r2SCAN meta-GGA gives SrRhCuSb$_{2}$ (strontium rhodium copper antimonide) (#129) an absorptive part of the interband relative permittivity at 0.5 eV of 83, an absorptive part of the interband relative permittivity at 0.75 eV of 38, an absorptive part of the interband relative permittivity at 1 eV of 25, an absorptive part of the interband relative permittivity at 1.25 eV of 21, an absorptive part of the interband relative permittivity at 1.5 eV of 14 and an absorptive part of the interband relative permittivity at 2 eV of 9.8.
r2SCAN meta-GGA gives CaPdAu$_{5}$ intermetallic (#119) an absorptive part of the interband relative permittivity at 3 eV of 9.0 and an absorptive part of the interband relative permittivity at 5 eV of 5.2.
r2SCAN meta-GGA gives TaVGeC (#187) an absorptive part of the interband relative permittivity at 0.5 eV of 43, an absorptive part of the interband relative permittivity at 0.75 eV of 51, an absorptive part of the interband relative permittivity at 1 eV of 48, an absorptive part of the interband relative permittivity at 1.25 eV of 45, an absorptive part of the interband relative permittivity at 1.5 eV of 27 and an absorptive part of the interband relative permittivity at 2 eV of 17.
r2SCAN meta-GGA gives VCoAl5 (P4/mmm) an absorptive part of the interband relative permittivity at 0.5 eV of 30, an absorptive part of the interband relative permittivity at 0.75 eV of 32, an absorptive part of the interband relative permittivity at 1 eV of 31, an absorptive part of the interband relative permittivity at 1.25 eV of 29, an absorptive part of the interband relative permittivity at 1.5 eV of 29 and an absorptive part of the interband relative permittivity at 2 eV of 19.
r2SCAN meta-GGA predicts that AuSn$_{4}$SeS$_{2}$ (#10) has an absorptive part of the interband relative permittivity at 3 eV of 16 and an absorptive part of the interband relative permittivity at 5 eV of 5.7.
r2SCAN meta-GGA gives Pt$_{2}$AuGe$_{4}$ (platinum gold germanide) (#166) an absorptive part of the interband relative permittivity at 0.5 eV of 49, an absorptive part of the interband relative permittivity at 0.75 eV of 60, an absorptive part of the interband relative permittivity at 1 eV of 39, an absorptive part of the interband relative permittivity at 1.25 eV of 37, an absorptive part of the interband relative permittivity at 1.5 eV of 35 and an absorptive part of the interband relative permittivity at 2 eV of 18.
r2SCAN meta-GGA predicts that Ca5In2Ga2 (Cmce) has an absorptive part of the interband relative permittivity at 0.5 eV of 70, an absorptive part of the interband relative permittivity at 0.75 eV of 40, an absorptive part of the interband relative permittivity at 1 eV of 26, an absorptive part of the interband relative permittivity at 1.25 eV of 21, an absorptive part of the interband relative permittivity at 1.5 eV of 15 and an absorptive part of the interband relative permittivity at 2 eV of 15.
r2SCAN+rVV10 gives CuHTe (P-1) an absorptive part of the interband relative permittivity at 0.5 eV of 14, an absorptive part of the interband relative permittivity at 0.75 eV of 6.7, an absorptive part of the interband relative permittivity at 1 eV of 3.9, an absorptive part of the interband relative permittivity at 1.25 eV of 2.0, an absorptive part of the interband relative permittivity at 1.5 eV of 1.6 and an absorptive part of the interband relative permittivity at 2 eV of 1.1.
r2SCAN meta-GGA gives Ba2AgAu3In4 (P-4m2) an absorptive part of the interband relative permittivity at 0.5 eV of 64, an absorptive part of the interband relative permittivity at 0.75 eV of 31, an absorptive part of the interband relative permittivity at 1 eV of 28, an absorptive part of the interband relative permittivity at 1.25 eV of 27, an absorptive part of the interband relative permittivity at 1.5 eV of 26 and an absorptive part of the interband relative permittivity at 2 eV of 15.
r2SCAN meta-GGA predicts that Ba$_{2}$Au$_{3}$Ga$_{4}$Al intermetallic (#115) has an absorptive part of the interband relative permittivity at 3 eV of 11 and an absorptive part of the interband relative permittivity at 5 eV of 6.0.
r2SCAN meta-GGA predicts that La$_{2}$NiPd$_{3}$As$_{4}$ (lanthanum nickel palladium arsenide) (#115) has an absorptive part of the interband relative permittivity at 0.5 eV of 78, an absorptive part of the interband relative permittivity at 0.75 eV of 49, an absorptive part of the interband relative permittivity at 1 eV of 25, an absorptive part of the interband relative permittivity at 1.25 eV of 19, an absorptive part of the interband relative permittivity at 1.5 eV of 13 and an absorptive part of the interband relative permittivity at 2 eV of 13.
r2SCAN meta-GGA gives Eu3Ni4Ga4 (I-43m) an absorptive part of the interband relative permittivity at 3 eV of 11 and an absorptive part of the interband relative permittivity at 5 eV of 5.6.